Task: estimate the LAK result for Al₂In₂SbAs₃ in P4̄m2.
Answer: conventional cell volume 225.3 Å³, number of formula units Z 1 and volume per atom 28.17 Å³

Task: estimate the r²SCAN+U result for Np₃AgK₄O₁₂ in Im3̄m.
Answer: conventional cell volume (Z = 2) 617.6 Å³

Q: What does PBE+D3 give for CuAu-ordered GaInP₂ in P4̄m2?
A: The conventional cell volume is 93.06 Å³ and the number of formula units Z is 1.

Q: What does r²SCAN+U+rVV10 give for WRb₂I₂Br₄ in I4/mmm?
A: The conventional cell volume is 631.8 Å³, the number of atoms in the cell is 18 and the volume per atom is 35.10 Å³.

Task: estimate the MACE-MPA-0 (machine-learned potential) result for AgAl in Pm3̄m.
Answer: conventional cell volume (Z = 1) 33.80 Å³

Q: What does r²SCAN+rVV10 give for Hg₃K₂Ge₂Te₈ in C2?
A: The conventional cell volume is 1066 Å³ and the number of atoms in the cell is 30.

Q: What does r²SCAN give for RuOs9 in R3m?
A: The conventional cell volume (hexagonal axes, 30 atoms) is 419.7 Å³ and the volume per atom is 13.99 Å³.

Q: What does PET-OMat-S (machine-learned potential) give for AuCu in P6/mmm?
A: The conventional cell volume (Z = 3) is 101.7 Å³.

Q: What does SG4 give for Ag₄Br₃I in Pm3̄m?
A: The conventional cell volume is 190.8 Å³ and the number of formula units Z is 1.

Q: What does MACE-MPA-0 (machine-learned potential) give for AlIn₃N₄ in Pmmm?
A: The conventional cell volume is 95.24 Å³ and the number of formula units Z is 1.

Q: What does SG4 give for In₈NiSc₂ in P4/mmm?
A: The conventional cell volume is 233.4 Å³ and the number of atoms in the cell is 11.

Task: estimate the PET-OMAD-S (machine-learned potential) result for Al₃In₂P₂As₃ in C2.
Answer: conventional cell volume (20 atoms) 474.0 Å³ and volume per atom 23.70 Å³